Within r²SCAN shifted to the HSE06 gap, YIrF₆ (R3̄) is found to have a direct absorption onset at α = 1 μm⁻¹ of 4.63 eV, a calculated E_onset − Eg of 0.13 eV, a direct absorption onset at α = 10 μm⁻¹ of 7.20 eV, a direct absorption coefficient at 589 nm of 0.00 per μm and a η_max of an ideal 0.5 μm thick solar cell (direct transitions only) of 0.0 %. Within r²SCAN shifted to the HSE06 gap, Nd₃UO₆Cl₃ (P6₃/m) (remark: 4f levels left out) is found to have a direct absorption onset at α = 1 μm⁻¹ of 3.30 eV, a calculated E_onset − Eg of 0.31 eV, a direct absorption onset at α = 10 μm⁻¹ of 4.30 eV, a direct absorption coefficient at 589 nm of 0.00 per μm and a η_max of an ideal 0.5 μm thick solar cell (direct transitions only) of 2.1 %. Cs₂RbHfOF₅ (I4mm) was studied in r²SCAN shifted to the HSE06 gap, where its direct absorption onset at α = 1 μm⁻¹ equals 6.46 eV, its calculated E_onset − Eg equals 0.35 eV, its direct absorption onset at α = 10 μm⁻¹ equals 7.76 eV, its direct absorption coefficient at 589 nm equals 0.00 per μm and its η_max of an ideal 0.5 μm thick solar cell (direct transitions only) equals 0.0 %. BaCu₄VO(PO₄)₄ (P42₁2) was studied in r²SCAN+U shifted to the HSE06 gap, where its direct absorption onset at α = 1 μm⁻¹ equals 3.37 eV, its calculated E_onset − Eg equals 0.01 eV, its direct absorption onset at α = 10 μm⁻¹ equals 3.37 eV, its direct absorption coefficient at 589 nm equals 0.00 per μm and its η_max of an ideal 0.5 μm thick solar cell (direct transitions only) equals 1.3 %. LuAc₂SbO₇ (Imma) was studied in r²SCAN shifted to the HSE06 gap, where its direct absorption onset at α = 1 μm⁻¹ equals 4.29 eV, its calculated E_onset − Eg equals 0.28 eV, its direct absorption onset at α = 10 μm⁻¹ equals 5.69 eV, its direct absorption coefficient at 589 nm equals 0.00 per μm and its η_max of an ideal 0.5 μm thick solar cell (direct transitions only) equals 0.0 %. Cu3Zn3(AsO4)4 (P21/c) was studied in r²SCAN shifted to the HSE06 gap, where its direct absorption onset at α = 1 μm⁻¹ equals 3.92 eV, its calculated E_onset − Eg equals 0.03 eV, its direct absorption onset at α = 10 μm⁻¹ equals 4.16 eV, its direct absorption coefficient at 589 nm equals 0.00 per μm and its η_max of an ideal 0.5 μm thick solar cell (direct transitions only) equals 0.1 %. Within r²SCAN shifted to the HSE06 gap + SOC, Cs₂IF (P4/nmm) is found to have a direct absorption onset at α = 1 μm⁻¹ of 4.91 eV, a calculated E_onset − Eg of 0.05 eV, a direct absorption onset at α = 10 μm⁻¹ of 5.63 eV, a direct absorption coefficient at 589 nm of 0.00 per μm and a η_max of an ideal 0.5 μm thick solar cell (direct transitions only) of 0.0 %. Ba₂Ga₆O₁₁ (Pnnm) was studied in r²SCAN shifted to the HSE06 gap, where its direct absorption onset at α = 1 μm⁻¹ equals 5.00 eV, its calculated E_onset − Eg equals 0.46 eV, its direct absorption onset at α = 10 μm⁻¹ equals 5.60 eV, its direct absorption coefficient at 589 nm equals 0.00 per μm and its η_max of an ideal 0.5 μm thick solar cell (direct transitions only) equals 0.0 %. YSiF₇ (P2₁/c) was studied in r²SCAN shifted to the HSE06 gap, where its direct absorption onset at α = 1 μm⁻¹ equals 10.28 eV, its calculated E_onset − Eg equals 0.06 eV, its direct absorption onset at α = 10 μm⁻¹ equals 10.57 eV, its direct absorption coefficient at 589 nm equals 0.00 per μm and its η_max of an ideal 0.5 μm thick solar cell (direct transitions only) equals 0.0 %. Within r²SCAN+rVV10 shifted to the HSE06 gap, PuBr₂F (P6₃/mmc) is found to have a direct absorption onset at α = 1 μm⁻¹ of 3.25 eV, a calculated E_onset − Eg of 0.03 eV, a direct absorption onset at α = 10 μm⁻¹ of 3.26 eV, a direct absorption coefficient at 589 nm of 0.00 per μm and a η_max of an ideal 0.5 μm thick solar cell (direct transitions only) of 2.4 %. NaLiPtO3 (P21/m) was studied in r²SCAN shifted to the HSE06 gap, where its direct absorption onset at α = 1 μm⁻¹ equals 3.58 eV, its calculated E_onset − Eg equals 0.28 eV, its direct absorption onset at α = 10 μm⁻¹ equals 3.83 eV, its direct absorption coefficient at 589 nm equals 0.00 per μm and its η_max of an ideal 0.5 μm thick solar cell (direct transitions only) equals 0.9 %. Within r²SCAN+rVV10 shifted to the HSE06 gap, Eu(SH)Br (P6₃mc) is found to have a direct absorption onset at α = 1 μm⁻¹ of 2.90 eV, a calculated E_onset − Eg of 0.08 eV, a direct absorption onset at α = 10 μm⁻¹ of 3.14 eV, a direct absorption coefficient at 589 nm of 0.00 per μm and a η_max of an ideal 0.5 μm thick solar cell (direct transitions only) of 5.6 %. Within r²SCAN+U shifted to the HSE06 gap, CeTiF₆ (Immm) is found to have a direct absorption onset at α = 1 μm⁻¹ of 3.26 eV, a calculated E_onset − Eg of 0.17 eV, a direct absorption onset at α = 10 μm⁻¹ of 5.79 eV, a direct absorption coefficient at 589 nm of 0.00 per μm and a η_max of an ideal 0.5 μm thick solar cell (direct transitions only) of 1.6 %. Within r²SCAN+rVV10 shifted to the HSE06 gap, Rb5HCl4 (Immm) is found to have a direct absorption onset at α = 1 μm⁻¹ of 4.92 eV, a calculated E_onset − Eg of 0.48 eV, a direct absorption onset at α = 10 μm⁻¹ of 5.11 eV, a direct absorption coefficient at 589 nm of 0.00 per μm and a η_max of an ideal 0.5 μm thick solar cell (direct transitions only) of 0.0 %. Within r²SCAN+rVV10 shifted to the HSE06 gap, LiZnCl₃ (Cmc2₁) is found to have a direct absorption onset at α = 1 μm⁻¹ of 5.95 eV, a calculated E_onset − Eg of 0.07 eV, a direct absorption onset at α = 10 μm⁻¹ of 6.60 eV, a direct absorption coefficient at 589 nm of 0.00 per μm and a η_max of an ideal 0.5 μm thick solar cell (direct transitions only) of 0.0 %. Nd₂Mo₄O₁₅ (P1̄) was studied in r²SCAN shifted to the HSE06 gap (remark: 4f levels left out), where its direct absorption onset at α = 1 μm⁻¹ equals 4.59 eV, its calculated E_onset − Eg equals 0.08 eV, its direct absorption onset at α = 10 μm⁻¹ equals 5.09 eV, its direct absorption coefficient at 589 nm equals 0.00 per μm and its η_max of an ideal 0.5 μm thick solar cell (direct transitions only) equals 0.0 %. BaAg2Nb2O7 (Imm2) was studied in r²SCAN shifted to the HSE06 gap, where its direct absorption onset at α = 1 μm⁻¹ equals 3.16 eV, its calculated E_onset − Eg equals 0.24 eV, its direct absorption onset at α = 10 μm⁻¹ equals 4.14 eV, its direct absorption coefficient at 589 nm equals 0.00 per μm and its η_max of an ideal 0.5 μm thick solar cell (direct transitions only) equals 3.7 %. Within r²SCAN shifted to the HSE06 gap, PdSb2O6 (P-31m) is found to have a direct absorption onset at α = 1 μm⁻¹ of 3.18 eV, a calculated E_onset − Eg of 0.05 eV, a direct absorption onset at α = 10 μm⁻¹ of 3.24 eV, a direct absorption coefficient at 589 nm of 0.00 per μm and a η_max of an ideal 0.5 μm thick solar cell (direct transitions only) of 2.9 %. La2YScS6 (P21/c) was studied in r²SCAN shifted to the HSE06 gap, where its direct absorption onset at α = 1 μm⁻¹ equals 3.27 eV, its calculated E_onset − Eg equals 0.19 eV, its direct absorption onset at α = 10 μm⁻¹ equals 3.60 eV, its direct absorption coefficient at 589 nm equals 0.00 per μm and its η_max of an ideal 0.5 μm thick solar cell (direct transitions only) equals 2.6 %. Y₄GaSbS₉ (Aea2) was studied in r²SCAN shifted to the HSE06 gap, where its direct absorption onset at α = 1 μm⁻¹ equals 3.21 eV, its calculated E_onset − Eg equals 0.05 eV, its direct absorption onset at α = 10 μm⁻¹ equals 3.40 eV, its direct absorption coefficient at 589 nm equals 0.00 per μm and its η_max of an ideal 0.5 μm thick solar cell (direct transitions only) equals 2.7 %. AgNb₁₃O₃₃ (C2) was studied in r²SCAN shifted to the HSE06 gap, where its direct absorption onset at α = 1 μm⁻¹ equals 3.36 eV, its calculated E_onset − Eg equals 0.24 eV, its direct absorption onset at α = 10 μm⁻¹ equals 4.58 eV, its direct absorption coefficient at 589 nm equals 0.00 per μm and its η_max of an ideal 0.5 μm thick solar cell (direct transitions only) equals 1.2 %. Within r²SCAN shifted to the HSE06 gap, Bi₂ScRhO₆ (P2₁/c) is found to have a direct absorption onset at α = 1 μm⁻¹ of 3.26 eV, a calculated E_onset − Eg of 0.47 eV, a direct absorption onset at α = 10 μm⁻¹ of 3.39 eV, a direct absorption coefficient at 589 nm of 0.00 per μm and a η_max of an ideal 0.5 μm thick solar cell (direct transitions only) of 2.1 %. LiTlZnBr₄ (P2₁/m) was studied in r²SCAN+rVV10 shifted to the HSE06 gap, where its direct absorption onset at α = 1 μm⁻¹ equals 4.87 eV, its calculated E_onset − Eg equals 0.20 eV, its direct absorption onset at α = 10 μm⁻¹ equals 5.23 eV, its direct absorption coefficient at 589 nm equals 0.00 per μm and its η_max of an ideal 0.5 μm thick solar cell (direct transitions only) equals 0.0 %. BaY₂ZnO₅ (Pnma) was studied in r²SCAN shifted to the HSE06 gap, where its direct absorption onset at α = 1 μm⁻¹ equals 5.38 eV, its calculated E_onset − Eg equals 0.67 eV, its direct absorption onset at α = 10 μm⁻¹ equals 6.07 eV, its direct absorption coefficient at 589 nm equals 0.00 per μm and its η_max of an ideal 0.5 μm thick solar cell (direct transitions only) equals 0.0 %. C₁₄H₁₈Ag₂Br₄N₂ (P2₁/c) was studied in r²SCAN+rVV10 shifted to the HSE06 gap, where its direct absorption onset at α = 1 μm⁻¹ equals 3.12 eV, its calculated E_onset − Eg equals 0.09 eV, its direct absorption onset at α = 10 μm⁻¹ equals 4.94 eV, its direct absorption coefficient at 589 nm equals 0.00 per μm and its η_max of an ideal 0.5 μm thick solar cell (direct transitions only) equals 2.6 %. Within r²SCAN+U shifted to the HSE06 gap, FeSO₄·2H₂O (Pccn) is found to have a direct absorption onset at α = 1 μm⁻¹ of 5.59 eV, a calculated E_onset − Eg of 1.32 eV, a direct absorption onset at α = 10 μm⁻¹ of 6.49 eV, a direct absorption coefficient at 589 nm of 0.00 per μm and a η_max of an ideal 0.5 μm thick solar cell (direct transitions only) of 0.0 %. Within r²SCAN+rVV10 shifted to the HSE06 gap, Tl₆PbCl₈ (R3̄) is found to have a direct absorption onset at α = 1 μm⁻¹ of 4.12 eV, a calculated E_onset − Eg of 0.06 eV, a direct absorption onset at α = 10 μm⁻¹ of 4.19 eV, a direct absorption coefficient at 589 nm of 0.00 per μm and a η_max of an ideal 0.5 μm thick solar cell (direct transitions only) of 0.0 %. Within r²SCAN shifted to the HSE06 gap + SOC, Tl₃PbCl₅ (P4₁) is found to have a direct absorption onset at α = 1 μm⁻¹ of 3.45 eV, a calculated E_onset − Eg of 0.05 eV, a direct absorption onset at α = 10 μm⁻¹ of 3.78 eV, a direct absorption coefficient at 589 nm of 0.00 per μm and a η_max of an ideal 0.5 μm thick solar cell (direct transitions only) of 1.5 %. Within r²SCAN+rVV10 shifted to the HSE06 gap, C₁₂H₂₁ClN₂O (P1̄) is found to have a direct absorption onset at α = 1 μm⁻¹ of 5.08 eV, a calculated E_onset − Eg of 0.03 eV, a direct absorption onset at α = 10 μm⁻¹ of 5.10 eV, a direct absorption coefficient at 589 nm of 0.00 per μm and a η_max of an ideal 0.5 μm thick solar cell (direct transitions only) of 0.0 %. Li₂NiP₂S₆ (P312) was studied in r²SCAN shifted to the HSE06 gap, where its direct absorption onset at α = 1 μm⁻¹ equals 3.01 eV, its calculated E_onset − Eg equals 0.20 eV, its direct absorption onset at α = 10 μm⁻¹ equals 3.42 eV, its direct absorption coefficient at 589 nm equals 0.00 per μm and its η_max of an ideal 0.5 μm thick solar cell (direct transitions only) equals 4.7 %. Within r²SCAN+rVV10 shifted to the HSE06 gap, C₄H₈N₂O₆U (C2/c) is found to have a direct absorption onset at α = 1 μm⁻¹ of 3.17 eV, a calculated E_onset − Eg of 0.00 eV, a direct absorption onset at α = 10 μm⁻¹ of 3.27 eV, a direct absorption coefficient at 589 nm of 0.00 per μm and a η_max of an ideal 0.5 μm thick solar cell (direct transitions only) of 2.9 %. Cs₂CdI₃Cl (Immm) was studied in r²SCAN+rVV10 shifted to the HSE06 gap, where its direct absorption onset at α = 1 μm⁻¹ equals 3.16 eV, its calculated E_onset − Eg equals 0.33 eV, its direct absorption onset at α = 10 μm⁻¹ equals 4.02 eV, its direct absorption coefficient at 589 nm equals 0.00 per μm and its η_max of an ideal 0.5 μm thick solar cell (direct transitions only) equals 2.7 %.